## CeLuPaO6 (space group P-3m1)
r2SCAN+U results
net moment: 0.00 μB per atom

## SmRhTe (space group F-43m)
GGA-PBE results
remark: 4f moments left out
net moment: 0.00 μB per atom

## barium thiocyanate (space group Pmn2₁, No. 31)
r²SCAN results
net moment: 0.00 μB per atom

## Ag₂BaSe₄Si (space group I-42m, No. 121)
r²SCAN results
net moment: 0.00 μB per atom

## lithium gallium selenide (space group P3₁21, No. 152)
rev-vdW-DF2 results
net moment: 0.00 μB per atom

## BaBi₂ (space group Cmcm, No. 63)
r2SCAN+rVV10 results
net moment: 0.00 μB per atom

## LaLiO₆Ti₂ (space group C2/m, No. 12)
r²SCAN results
net moment: 0.00 μB per atom

## H₂NPa (space group Fm-3m, No. 225)
r²SCAN results
net moment: 0.00 μB per atom

## Lu₂O₄Yb (space group Fd-3m, No. 227)
r²SCAN results
net moment: 0.00 μB per atom

## SrInCrO4 (space group Pnma)
r²SCAN results
remark: the magnetic order is undecided
net moment: 0.43 μB per atom

## CaNOY (space group P4/mmm, No. 123)
r²SCAN results
net moment: 0.00 μB per atom

## Br₆SbY (space group R-3, No. 148)
r2SCAN+rVV10 results
net moment: 0.00 μB per atom

## HfTi4Ta (space group P6/mmm)
r²SCAN results
net moment: 0.00 μB per atom

## S₂SeSn₃ (space group Ama2, No. 40)
r²SCAN results
net moment: 0.00 μB per atom

## B₂ReY (space group Pnma, No. 62)
r²SCAN results
net moment: 0.00 μB per atom

## CdP₄Zr₅ (space group P-3m1, No. 164)
r²SCAN results
net moment: 0.00 μB per atom

## PrPtSb (space group P6₃mc, No. 186)
r²SCAN results
remark: 4f moments left out
net moment: 0.00 μB per atom

## AsBiO₃ (space group P2₁/m, No. 11)
r²SCAN results
net moment: 0.00 μB per atom

## Au₃Lu₂Pt₃ (space group R-3m, No. 166)
r²SCAN results
net moment: 0.00 μB per atom

## CoGa₂Ni (space group Fm-3m, No. 225)
r²SCAN results
net moment: 0.34 μB per atom

## ClF₂P (space group P2₁/m, No. 11)
r2SCAN+rVV10 results
net moment: 0.00 μB per atom

## Cl₆I₂Sn (space group C2/m, No. 12)
optB86b-vdW results
net moment: 0.00 μB per atom

## phenakite-type lithium zinc phosphate
r2SCAN+rVV10 results
net moment: 0.00 μB per atom

## Cr₂O₃Sr (space group Cmmm, No. 65)
r2SCAN+rVV10 results
net moment: 0.00 μB per atom

## MoTaTcTe₆ (space group P1, No. 1)
r2SCAN+rVV10 results
net moment: 0.00 μB per atom

## AcInAlH (space group P3m1)
r²SCAN results
net moment: 0.00 μB per atom

## Cu₄Li₃Se₄ (space group C2/m, No. 12)
r2SCAN+rVV10 results
net moment: 0.00 μB per atom

## defect chalcopyrite HgIn2Te4 (space group I-4)
GGA-PBE results
net moment: 0.00 μB per atom

## cubic double perovskite AlO₆SbSr₂
GGA-PBE results
net moment: 0.00 μB per atom

## CdBe3Te4 (space group I-42m)
r2SCAN+rVV10 results
net moment: 0.00 μB per atom

## B₂MgO₆Sn (space group R-3c, No. 167)
r²SCAN results
net moment: 0.00 μB per atom

## RaGe2Br6 (space group R32)
r2SCAN+rVV10 results
net moment: 0.00 μB per atom